First-principles data

compound & system & theory & remark & result \\
\hline
a-GeO2 & Si incorporated on the Ge site (Si_Ge) & hybrid DFT (HSE06) & this method missed its lab check; a learned potential made the glass; only 2 of 6 sites gave a value & trap level σ over sites (vertical transition +1 → 0, energies from E_v) 0.23 eV \\
hydrogenated amorphous silicon, with 10% H & H-site vacancy (V_H) & hybrid DFT (HSE06) & this method missed its lab check in oxides; a learned potential made the glass & trap level σ over sites (vertical transition 0 → -1, energies from E_v) 0.16 eV \\
amorphous Si2N2O & interstitial O & hybrid DFT (HSE06) & this method missed its lab check in oxides; a learned potential made the glass & trap level σ over sites (vertical transition -1 → -2, energies from E_v) 0.40 eV \\
amorphous Ta2O5 & interstitial B & hybrid DFT (HSE06) & this method missed its lab check; a learned potential made the glass & trap level σ over sites (vertical transition +2 → +3, energies from E_v) 0.24 eV; trap level σ over sites (vertical transition +1 → +2, energies from E_v) 0.54 eV \\
a-InGaZnO4 & Se incorporated on the In site (Se_In) & hybrid DFT (HSE06) & this method missed its lab check; a learned potential made the glass & trap level σ over sites (vertical transition +2 → +1, energies from E_v) 0.27 eV; trap level σ over sites (vertical transition 0 → +1, energies from E_v) 0.33 eV \\